First-principles data

r2SCAN predicts that Ag8In2Al (space group C2/m) has a Vzz at the In nucleus of 14.7 ×10²¹ V/m², a (Vxx − Vyy)/Vzz at the In site of 0.11, a magnitude of e²qQ/h at the In site of 274 MHz, a maximum indium nuclear quadrupole resonance (NQR) frequency of 45.7 MHz, a Vzz at the Al nucleus of 3.35 ×10²¹ V/m² and a (Vxx − Vyy)/Vzz at the Al site of 0.25.